DFT results

Compound & Space group & Functional & Result \\
\hline
ordered Mg$_{0.5}$Zn$_{2.5}$Au$_2$ & C2/m, no. 12 & r²SCAN & states at the Fermi level per eV per atom of its element (Au 5d) 0.048; states at the Fermi level per eV per atom of its element (Zn 3d) 0.005 \\
NaMn3Br8 & C2/m & r2SCAN+U+rVV10 & states at the Fermi level per eV per atom of its element (Mn 3d) 0.43; states at the Fermi level per eV per atom of its element (Br 4p) 0.56 \\
Sn$_2$Pd$_2$La$_3$ & Pbcm, no. 57 & r²SCAN & states at the Fermi level per eV per atom of its element (La 5d) 0.65; states at the Fermi level per eV per atom of its element (La 4f) 0.064; states at the Fermi level per eV per atom of its element (Pd 4d) 0.13; states at the Fermi level per eV per atom of its element (Sn 5s) 0.012; states at the Fermi level per eV per atom of its element (Sn 5p) 0.25 \\
Pd$_3$AgS$_4$ & P4$_2$/m, no. 84 & r²SCAN & states at the Fermi level per eV per atom of its element (Ag 4d) 0.30; states at the Fermi level per eV per atom of its element (Pd 4d) 0.17; states at the Fermi level per eV per atom of its element (S 3p) 0.30 \\
Zn$_4$Ca$_5$ & C2/m, no. 12 & r²SCAN & states at the Fermi level per eV per atom of its element (Ca 3d) 0.74; states at the Fermi level per eV per atom of its element (Zn 3d) 0.006 \\
Rb6HgO2 & P-31m & r2SCAN+rVV10 & states at the Fermi level per eV per atom of its element (Hg 5d) 0.00; states at the Fermi level per eV per atom of its element (O 2p) 0.15 \\
Sc3Ru4Ga & P4/mmm & r²SCAN & states at the Fermi level per eV per atom of its element (Sc 3d) 0.34; states at the Fermi level per eV per atom of its element (Ru 4d) 1.24; states at the Fermi level per eV per atom of its element (Ga 4s) 0.038; states at the Fermi level per eV per atom of its element (Ga 4p) 0.15 \\
Ag$_2$Cu$_9$Ca & R$\bar{3}$m, no. 166 & r²SCAN & states at the Fermi level per eV per atom of its element (Ca 3d) 0.28; states at the Fermi level per eV per atom of its element (Cu 3d) 0.10; states at the Fermi level per eV per atom of its element (Ag 4d) 0.037 \\